Calculated properties

GeIrTe4 (space group C2/m) was studied in r2SCAN+rVV10, where its unscreened intraband plasma energy equals 3.69 eV, its lowest bare plasma energy over all polarisations equals 3.05 eV, its lowest plasmon energy equals 18.57 eV, its solar-weighted absorptance of an optically thick sample equals 44 %, its daylight transmission at 10 nm thickness equals 22 % and its width of the energy range where the principal components of Re ε differ in sign equals 0.00 eV.